{"formula": "Li3P", "sg": "P63/mmc", "xc": "HSE06+D3", "magnetic moment [μB per formula unit]": 0.00}
{"formula": "cubic Fe3Cr", "sg": "Pm-3n", "xc": "GGA-PBEsol", "remark": "doubtful", "magnetic moment per formula unit [μB]": 5.27}
{"formula": "Fe2Ni", "sg": "P-3m1", "xc": "WC", "net magnetic moment per f.u. [μB]": 5.51}
{"formula": "monoclinic Ti3Zn2MgO8", "sg": "C2/m", "xc": "r²SCAN+U", "net magnetic moment per f.u. [μB]": 0.00}
{"formula": "Ti2Co4GaGe", "sg": "R-3m", "xc": "r2SCAN meta-GGA", "net magnetic moment per f.u. [μB]": 3.00}
{"formula": "rhombohedral W7Ba9O27", "sg": "R-3m", "xc": "r2SCAN meta-GGA", "magnetic moment [μB/formula unit]": 0.40}
{"formula": "tetragonal NaRbO", "sg": "P4/nmm", "xc": "GGA-PBE", "total magnetic moment [μB/formula unit]": 0.00}
{"formula": "hexagonal ZnRu2B", "sg": "P-6m2", "xc": "r2SCAN meta-GGA", "total magnetic moment [μB per formula unit]": 0.00}
{"formula": "fct PtCo", "xc": "DFT-LDA", "total magnetic moment [μB per formula unit]": 2.08}
{"formula": "BaAc5Se8", "sg": "I-4", "xc": "r²SCAN+rVV10", "total magnetic moment [μB/formula unit]": 0.00}
{"formula": "tetragonal BeCu2O2", "sg": "I4/mmm", "xc": "r2SCAN meta-GGA", "total spin moment [μB per formula unit]": 0.00}
{"formula": "rhombohedral WSc3N5", "sg": "R-3", "xc": "r2SCAN meta-GGA", "total spin moment per formula unit [μB]": 0.00}
{"formula": "hexagonal Si5P3H3", "sg": "P63", "xc": "r2SCAN meta-GGA", "total magnetic moment [μB per formula unit]": 0.00}
{"formula": "tetragonal Ga2Rh2Ba", "sg": "I4/mmm", "xc": "r2SCAN meta-GGA", "total spin moment [μB/formula unit]": 0.00}
{"formula": "V2GaC", "sg": "P63/mmc", "xc": "GGA-PBEsol", "net magnetic moment per f.u. [μB]": 0.00}
{"formula": "Li2BaV2O7", "sg": "Cmcm", "xc": "PBE+U", "net magnetic moment [μB/formula unit]": 0.00}
{"formula": "monoclinic CaSrI4", "sg": "P2/m", "xc": "r²SCAN+rVV10", "total magnetic moment [μB per formula unit]": 0.00}
{"formula": "monoclinic MoMgS4", "sg": "C2/m", "xc": "vdW-DF3-opt2", "total magnetic moment [μB/formula unit]": 0.00}
{"formula": "RaSrCaFeO6", "sg": "F-43m", "xc": "r²SCAN+rVV10", "remark": "another spin order may be lower", "magnetic moment [μB/formula unit]": 4.0}
{"formula": "orthorhombic CuKSi2", "sg": "Ama2", "xc": "r2SCAN meta-GGA", "magnetic moment [μB per formula unit]": 0.00}
{"formula": "tetragonal Ni5Pt3", "sg": "P4/mmm", "xc": "r2SCAN meta-GGA", "total magnetic moment [μB per formula unit]": 4.89}
{"formula": "cubic ZrNiF6", "sg": "Fm-3m", "xc": "r2SCAN meta-GGA", "remark": "other calculations of this phase find no net moment", "total magnetic moment [μB/formula unit]": 2.0}
{"formula": "monoclinic Nb2Sn2O7", "sg": "Cc", "xc": "SCAN", "total spin moment per formula unit [μB]": 0.00}
{"formula": "Cr2MnZnF8", "sg": "C2/m", "xc": "HISS", "remark": "not the ground state", "total magnetic moment per formula unit [μB]": 13.00}